Computed values

Formula	Space group	Theory	Result
TlZnRuF6	Imma	r²SCAN	magnitude of the Ru spin magnetic moment with spin-orbit coupling 0.64 Bohr magnetons
Na4IrO5	I4	r²SCAN	magnitude of the Ir spin magnetic moment with spin-orbit coupling 0.98 Bohr magnetons; magnitude of the O spin magnetic moment with spin-orbit coupling 0.22 Bohr magnetons
PaHICl	R3m	r²SCAN+rVV10	magnitude of the Pa spin magnetic moment with spin-orbit coupling 1.10 Bohr magnetons; total spin magnetization with SOC 1.94 μB per formula unit
Pd3VTe4	P-43m	r²SCAN+rVV10	magnitude of the V spin magnetic moment with spin-orbit coupling 1.37 Bohr magnetons; total spin magnetization with SOC 1.36 μB per formula unit
MnIr₄Ga₃	I4/mmm, #139	r²SCAN	magnitude of the Mn spin magnetic moment with spin-orbit coupling 3.86 Bohr magnetons; magnitude of the Ir spin magnetic moment with spin-orbit coupling 0.16 Bohr magnetons; total spin magnetization with SOC 4.52 μB per formula unit
Cu₆IrO₈Cl	Fm3̄m, #225	r²SCAN	magnitude of the Cu spin magnetic moment with spin-orbit coupling 0.56 Bohr magnetons
LiPbPuCl6	P-31c	r²SCAN+rVV10	magnitude of the Pu spin magnetic moment with spin-orbit coupling 4.54 Bohr magnetons; total spin magnetization with SOC 4.85 μB per formula unit
Ni₂PaTeO₈	Cmmm, #65	r²SCAN+U	magnitude of the Ni spin magnetic moment with spin-orbit coupling 1.57 Bohr magnetons; total spin magnetization with SOC 3.05 μB per formula unit
Y7Co2Te2	Imm2	r²SCAN	magnitude of the Co spin magnetic moment with spin-orbit coupling 1.38 Bohr magnetons
Na₃SrEu₂Bi₃	Amm2, #38	r²SCAN+rVV10	magnitude of the Eu spin magnetic moment with spin-orbit coupling 6.95 Bohr magnetons
Ba₂BeUS₅	Cmc2₁, #36	r²SCAN+rVV10	magnitude of the U spin magnetic moment with spin-orbit coupling 1.73 Bohr magnetons
Tl₂CaMnBr₆	R3̄, #148	r²SCAN+U+rVV10	magnitude of the Mn spin magnetic moment with spin-orbit coupling 4.55 Bohr magnetons